{"compound": "CuS₂ (110) grown on Na₂Te (110)", "method": "r²SCAN+rVV10", "remark": "this method failed a lab check: work of separation", "work of separation per unit area [J/m2]": 0.509}
{"compound": "Mg₃V₂O₈ (magnesium orthovanadate)", "space_group": "R3̄m", "system": "(0001) surface, thickness t = 13.7 Å", "method": "HSEsol", "calculated smallest direct gap [eV]": 2.867, "experiment": "bulk Mg3V2O8 (Cmce): optical gap 3.85 eV (fundamental absorption boundary, optical absorption)"}
{"compound": "ordered Mg₀.₁₂₅Cd₀.₂₅Zn₀.₆₂₅O", "space_group": "Pm", "system": "neutral interstitial oxygen, 32-atom simulation cell, with respect to the elemental phases", "method": "hybrid DFT (HSE06)", "formation enthalpy [eV]": 1.66}
{"compound": "wurtzite BeSe", "space_group": "P63mc", "system": "O on Se's site", "method": "hybrid DFT (HSE06)", "ε(2-/0) − Ev [eV]": 3.21, "Ec − ε(2-/0) [eV]": 0.92}
{"compound": "SrLa3Pd8", "space_group": "P3m1", "method": "DFT (r2SCAN)", "average Sr Bader charge [e]": 1.28, "average La Bader charge [e]": 1.41, "average Pd Bader charge [e]": -0.69}
{"compound": "Ba2HfPtO6", "space_group": "Fm-3m", "method": "DFT-PBEsol", "εs": 19.7}
{"compound": "ordered CaMg₀.₅Zn₄.₅", "space_group": "R3̄m", "method": "DFT (r2SCAN)", "modulus of elasticity in shear [GPa]": 23.8, "Young's modulus E [GPa]": 63.5, "lateral contraction ratio ν": 0.33, "ρ [g/cc]": 5.41, "bulk modulus −V(∂P/∂V) [GPa]": 63.7, "elastic anisotropy (universal index)": 0.81}
{"compound": "Co2 O6 Sb1 Sc1", "space_group": "R3", "method": "PET-OMat-S (machine-learned potential)", "remark": "not the ground state", "min. optical phonon freq. at Γ (imag. as negative) [1/cm]": 135.4}
{"compound": "H1 Hf3 N4", "space_group": "P4mm", "method": "DFT (r2SCAN)", "minimum plasma energy over polarizations [eV]": 5.07, "intermediate-to-maximum principal plasma frequency ratio": 1, "solar absorptance of a flat surface [%]": 50, "visible light transmission (VLT) at 10 nm film thickness [%]": 86, "plasmonic quality factor −ε1/ε2 at 633 nm": 0.00, "reflectance R at λ = 633 nm [%]": 8}
{"compound": "Tb4GaSbS9", "space_group": "Aea2", "method": "r²SCANh", "enthalpy of formation [eV/atom]": -1.84}
{"compound": "MgO (100) grown on Cu₃NbSe₄ (100)", "method": "r²SCAN+rVV10", "shortest nearest-neighbour distance across the interface [Å]": 1.91}
{"compound": "mercury indium telluride (HgIn₆Te₄)", "space_group": "P1̄", "method": "r²SCAN+rVV10", "elastic constant C44 [GPa]": 8.8, "elastic constant C55 [GPa]": 8.2, "elastic constant C66 [GPa]": 11.7, "elastic constant C14 [GPa]": -0.7, "elastic constant C15 [GPa]": 2.7, "elastic constant C16 [GPa]": -0.9}
{"compound": "Br2 Cl6 K3 W1", "space_group": "C2/m", "method": "r²SCAN+U+rVV10", "Vzz(W) [×10²¹ V/m²]": 29.4, "EFG asymmetry parameter η at the W site": 0.57, "Vzz(Br) [×10²¹ V/m²]": 4.02, "EFG asymmetry parameter η at the Br site": 0.06, "modulus of the bromine nuclear quadrupole coupling e²Qq/h [MHz]": 30.0, "Br NQR frequency ν_NQR (highest line) [MHz]": 15.0}
{"compound": "C₁₀H₈Cl₄O₆Pb", "space_group": "C2/c", "method": "DFT (r2SCAN)", "r2SCAN-calculated gap in the absence of spin-orbit effects [eV]": 3.78}
{"compound": "C₁₄H₁₂ClN₅", "space_group": "P1̄", "method": "r²SCAN+rVV10", "conduction-band density-of-states effective mass [mₑ]": 9.7, "Nc at 300 K [per cm³]": 7.6e+20, "energy separation to the next conduction band [eV]": 0.01, "effective mass (holes) [mₑ]": 21, "mh* (DOS) [mₑ]": 11, "effective density of states in the valence band at 300 K [per cm³]": 9.5e+20}
{"compound": "C₆H₇Cl₂N", "space_group": "P1̄", "method": "r²SCAN+rVV10", "enthalpy of formation [eV/atom]": -0.20}
{"compound": "Cr on 4H-SiC(0001)", "method": "DFT (r2SCAN)", "interfacial energy per unit area (γ_int) [J/m2]": 2.35}
{"compound": "Ti₆MnRu₅ intermetallic", "space_group": "Immm", "method": "DFT (r2SCAN)", "incompressibility [GPa]": 224}
{"compound": "KTh₂(PO₄)₃ (potassium thorium phosphate)", "space_group": "R3̄c", "system": "(011̄2) surface", "method": "DFT (r2SCAN)", "surface ionization energy [eV]": 6.57}
{"compound": "CsYCoBr6", "space_group": "C2", "method": "r²SCAN+U+rVV10", "Vzz(Cs) [×10²¹ V/m²]": -5.83, "EFG asymmetry parameter η at the Cs site": 0.01, "modulus of the cesium nuclear quadrupole coupling e²Qq/h [MHz]": 0.484, "Cs NQR frequency ν_NQR (highest line) [MHz]": 0.104, "Vzz(Y) [×10²¹ V/m²]": 0.93, "EFG asymmetry parameter η at the Y site": 0.28}
{"compound": "a-Ta-La-Hf-O (cation ratio Ta:La:Hf = 39:33:28)", "method": "r²SCAN+rVV10", "remark": "a learned potential made the glass", "mass density [g/cc]": 7.62}
{"compound": "lead copper chloride (Pb₂CuCl₆)", "space_group": "P2₁/c", "method": "r²SCAN+rVV10", "calculated E_gap [eV]": 1.08}
{"compound": "HfMnAs2", "space_group": "P3m1", "system": "(01-11) surface", "method": "DFT (r2SCAN)", "remark": "may be polar", "surface energy per unit area [J/m2]": 0.72}
{"compound": "Al1 As1 B2 P2", "space_group": "I4̄m2", "method": "DFT (r2SCAN)", "lattice parameter a [Å]": 3.451, "c lattice constant [Å]": 15.21, "ρ [g/cc]": 3.400, "mean NN distance [Å]": 2.090, "shortest bond length from Al to its first coordination sphere [Å]": 2.305, "maximum distance from Al to its first-shell neighbors [Å]": 2.305}